DFT results

Within PBE, Ga₉InN₁₂Y₂ (P1, No. 1) is found to have a unit-cell volume (24 atoms) of 314.7 Å³ and a volume per atom of 13.11 Å³.